DFT results

With PBE, we obtain for P2Re2Ta [P63/mmc] a unit-cell volume (10 atoms) of 148.2 Å³.
Calculations on Ta4WMo3 [C2/m] with MACE-MPA-0 (machine-learned potential) yield a volume of the unit cell of 542.0 Å³ and a number of atoms in the cell of 32.
With MACE-MPA-0 (machine-learned potential), we obtain for delafossite silver indium oxide a cell volume (hexagonal axes) of 186.9 Å³ and a number of formula units Z of 3.
Calculations on AgAl5S8 [F-43m] with r²SCAN yield a conventional cell volume of 1037 Å³ and a number of formula units Z of 4.
Calculations on Ca3AuSn2 [P4/mmm] with BEEF-vdW yield a unit-cell volume of 167.3 Å³, a number of atoms in the cell of 6 and a volume per atom of 27.88 Å³.
Calculations on BO8PZr2 [I-4] with r²SCAN yield a volume of the conventional unit cell of 221.0 Å³, a number of atoms in the cell of 24 and a volume per atom of 9.210 Å³.
Calculations on AsCuTe [P21/m] with rev-vdW-DF2 yield a volume of the unit cell of 292.6 Å³ and a number of formula units Z of 4.
With r²SCAN, we obtain for Hf2O2TiZr [C2/m] a cell volume of 353.8 Å³ and a number of formula units Z of 4.